{"formula": "Ti₂SnO₆", "sg": "P4₂/mnm, no. 136", "case": "(110) facet", "xc": "DFT-r2SCAN", "specific surface energy [J/m2]": 0.8}
{"formula": "monoclinic N2O4", "sg": "P21/c", "case": "(21-2) surface", "xc": "r2SCAN+rVV10", "specific surface energy [J/m2]": 0.2}
{"formula": "TaCrAlC", "sg": "P63mc", "case": "(10-10) surface, 7.7 Å film", "xc": "DFT-r2SCAN", "remark": "doubtful: the reference from which the result counts may be unsound", "specific surface energy [J/m2]": 2.6}
{"formula": "AgSn5Sb4", "sg": "I4/mmm", "case": "(100) surface, 12.0 Å film", "xc": "HISS", "remark": "doubtful: it includes the strain energy of another functional's geometry", "specific surface energy [J/m2]": 0.2}
{"formula": "CdAlSbSe", "sg": "R3m", "case": "(11-20) surface", "xc": "r2SCAN+rVV10", "specific surface energy [J/m2]": 0.6}
{"formula": "C₁₄H₂₈CoN₂O₁₂", "sg": "P1̄, no. 2", "case": "(100) facet, H-terminated, with C beneath", "xc": "r2SCAN+U+rVV10", "specific surface energy [J/m2]": 0.6}
{"formula": "LiSiON", "sg": "Pca21", "case": "(010) surface", "xc": "DFT-r2SCAN", "specific surface energy [J/m2]": 0.7}
{"formula": "Mg2PdGa3", "sg": "P63/mmc", "case": "(10-10) surface, 13.6 Å film", "xc": "DFT-HSE06", "remark": "doubtful: it includes the strain energy of another functional's geometry", "specific surface energy [J/m2]": 0.7}
{"formula": "ZrNF", "sg": "P21/c", "case": "(100) surface, ending in F over Zr", "xc": "DFT-r2SCAN", "specific surface energy [J/m2]": 0.8}
{"formula": "MgZrCo", "sg": "Cmcm, no. 63", "case": "(110) facet, 12.4 Å thick layer", "xc": "vdW-DF-cx", "specific surface energy [J/m2]": 2.0}
{"formula": "BaMg₂Bi₂", "sg": "P3̄m1, no. 164", "case": "(0001) facet, terminated by half a layer of Ba, with Bi beneath", "xc": "r2SCAN+rVV10", "remark": "The ionisation energy lies outside the usual range, so it may be wrong", "specific surface energy [J/m2]": 0.8}
{"formula": "VW2", "sg": "I4/mmm", "case": "(001) surface, 18.5 Å film", "xc": "DFT (LDA)", "specific surface energy [J/m2]": 4.9}
{"formula": "SrZn₂GeSi", "sg": "I4mm, no. 107", "case": "(100) facet, 4.3 Å thick layer", "xc": "DFT-r2SCAN", "specific surface energy [J/m2]": 0.9}
{"formula": "GaSiO₃", "sg": "I4₁/a, no. 88", "case": "(112) facet", "xc": "DFT-r2SCAN", "remark": "may be polar", "specific surface energy [J/m2]": 0.9}
{"formula": "Ba3Sr4O7", "sg": "Immm", "case": "(011) surface, ending in half a plane of Ba over O, Ba, O and Sr", "xc": "DFT-r2SCAN", "specific surface energy [J/m2]": 0.6}
{"formula": "Cs₃MnO₃", "sg": "P1̄, no. 2", "case": "(001) facet, O-terminated, with Cs beneath", "xc": "r2SCAN+U", "remark": "The ionisation energy lies outside the usual range, so it may be wrong", "specific surface energy [J/m2]": 0.3}
{"formula": "orthorhombic perovskite PbZrO₃", "sg": "Pbam, no. 55", "case": "(110) facet", "xc": "DFT-r2SCAN", "specific surface energy [J/m2]": 1.0}
{"formula": "Au₂CuZn₄", "sg": "R3̄m, no. 166", "case": "(0001) facet, 6.8 Å thick layer", "xc": "WC", "remark": "doubtful: it includes the strain energy of another functional's geometry", "specific surface energy [J/m2]": 1.0}
{"formula": "C₇HN", "sg": "Pnma, no. 62", "case": "(011) facet", "xc": "DFT-r2SCAN", "specific surface energy [J/m2]": 0.1}
{"formula": "BaCuSi", "sg": "P2₁3, no. 198", "case": "(100) facet", "xc": "DFT-PBEsol", "specific surface energy [J/m2]": 0.8}
{"formula": "ScCuSe2", "sg": "C2/m", "case": "(001) surface, 11.7 Å film", "xc": "DFT (LDA)", "remark": "doubtful: it includes the strain energy of another functional's geometry", "specific surface energy [J/m2]": 0.4}
{"formula": "CoNi₂Ga₆", "sg": "P3̄m1, no. 164", "case": "(101̄0) facet, 3.5 Å thick layer", "xc": "DFT-HSE06", "remark": "doubtful: it includes the strain energy of another functional's geometry", "specific surface energy [J/m2]": 1.4}
{"formula": "YBiTe₃", "sg": "Fddd, no. 70", "case": "(103) facet", "xc": "DFT-r2SCAN", "specific surface energy [J/m2]": 0.3}
{"formula": "Na₂HgCd₂Te₄", "sg": "C2/c, no. 15", "case": "(110) facet", "xc": "DFT-r2SCAN", "specific surface energy [J/m2]": 0.2}
{"formula": "Ni₂As", "sg": "Fm3̄m, no. 225", "case": "(111) facet, 9.3 Å thick layer", "xc": "DFT-r2SCAN", "specific surface energy [J/m2]": 1.0}
{"formula": "Ni₂TiO₄", "sg": "Fd3̄m, no. 227", "case": "(111) facet, terminated by half a layer of Ni, with 4 O beneath", "xc": "r2SCAN+U", "specific surface energy [J/m2]": 2.0}
{"formula": "MoB", "sg": "Pnma, no. 62", "case": "(102) facet", "xc": "DFT-r2SCAN", "specific surface energy [J/m2]": 2.7}
{"formula": "Fe2BP3O12", "sg": "P63/m", "case": "(10-12) surface, ending in O over half a plane of O, half a plane of O, half a plane of O, P, P, Fe and 2 O", "xc": "r2SCAN+U", "specific surface energy [J/m2]": 0.9}
{"formula": "SrCu₂(BO₃)₂", "sg": "I4̄2m, no. 121", "case": "(001) facet, terminated by half a layer of Sr, with CuO beneath", "xc": "DFT-r2SCAN", "specific surface energy [J/m2]": 0.6}
{"formula": "NbMn2", "sg": "P63/mmc", "case": "(10-11) surface, ending in half a plane of Mn over 2 Mn", "xc": "DFT-r2SCAN", "specific surface energy [J/m2]": 2.4}
{"formula": "Sr₂ScBiO₆", "sg": "P2₁/c, no. 14", "case": "(010) facet, 11.6 Å thick layer", "xc": "DFT-r2SCAN", "specific surface energy [J/m2]": 1.3}
{"formula": "RbIrNbO₆", "sg": "P2, no. 3", "case": "(001) facet", "xc": "DFT-r2SCAN", "specific surface energy [J/m2]": 0.9}